Calculated properties

Within DD-RSH-CAM, Se vacancy in Sr2Zn2O2SeS (P3m1) is found to have an E(2+/0) - E_VBM of 2.17 eV, an E_CBM - E(2+/0) of 1.82 eV, an E(0/-) - E_VBM of 3.81 eV and an E_CBM - E(0/-) of 0.18 eV.
Interstitial H in CaZr2TeO8 (Cmmm) was studied in HSE, where its E(+/-) - E_VBM equals 3.06 eV and its E_CBM - E(+/-) equals 0.88 eV.
Within r2SCAN with HSE06 band edges, Vac_Mg in normal spinel Mg₂TiO₄ is found to have an E(-/2-) - E_VBM of 1.92 eV and an E_CBM - E(-/2-) of 4.38 eV.
O vacancy in Sr7Hf(BO3)6 (R-3) (site 18f at 0.01 0.74 0.8) was studied in r2SCAN with HSE06 band edges, where its E(2+/+) - E_VBM equals 2.97 eV, its E_CBM - E(2+/+) equals 3.16 eV, its E(+/0) - E_VBM equals 3.54 eV, its E_CBM - E(+/0) equals 2.58 eV, its E(0/-) - E_VBM equals 5.73 eV and its E_CBM - E(0/-) equals 0.40 eV.
Within r2SCAN with HSE06 band edges, F on O's site in Mg4Sb2O9 (P-3c1) (site 12g at 0.03 0.35 0.91) is found to have an E(+/0) - E_VBM of 3.84 eV, an E_CBM - E(+/0) of 0.99 eV, an E(0/-) - E_VBM of 3.86 eV and an E_CBM - E(0/-) of 0.97 eV.
Within HSE, La_Sr in Sr₃GeO (Pnma) (site 4c at 0.01 0.25 0.06) is found to have an E(+/0) - E_VBM of 0.73 eV and an E_CBM - E(+/0) of 0.00 eV.
C_O in La₃ONS₂ (C2/m) was studied in HSE, where its E(4+/2+) - E_VBM equals 1.82 eV, its E_CBM - E(4+/2+) equals 1.10 eV, its E(2+/+) - E_VBM equals 2.29 eV and its E_CBM - E(2+/+) equals 0.64 eV.
Within DD-RSH-CAM, As vacancy in CuPt-ordered GaAlAs2 (R3m) (site 3a at 0 0 0.62) (remark: further charges may be stable) is found to have an E(3+/+) - E_VBM of 0.29 eV, an E_CBM - E(3+/+) of 1.64 eV, an E(+/-) - E_VBM of 0.93 eV, an E_CBM - E(+/-) of 0.99 eV, an E(-/3-) - E_VBM of 1.76 eV and an E_CBM - E(-/3-) of 0.16 eV.
Te_As in Cd₂SiAs₄ (Pnma) (site 4c at 0.1 0.25 0.96) was studied in r2SCAN with HSE06 band edges (remark: further charges may be stable), where its E(+/0) - E_VBM equals 0.76 eV and its E_CBM - E(+/0) equals 0.02 eV.
Within r²SCAN, the (La_Hf–W_Hf) defect complex in monoclinic HfO₂ (P2₁/c) is found to have an E(2+/+) - E_VBM of -0.18 eV, an E(+/0) - E_VBM of 2.50 eV, an E(0/-) - E_VBM of 3.06 eV and an E(-/2-) - E_VBM of 4.33 eV.
Br_Po in GaPoBr (P2₁/c) was studied in HSE (remark: further charges may be stable), where its E(+/-) - E_VBM equals 1.56 eV and its E_CBM - E(+/-) equals 0.64 eV.
Within DD-RSH-CAM, interstitial Sm in SmOF (R-3m) (remark: 4f levels left out) is found to have an E(0/-) - E_VBM of 6.74 eV and an E_CBM - E(0/-) of 1.26 eV.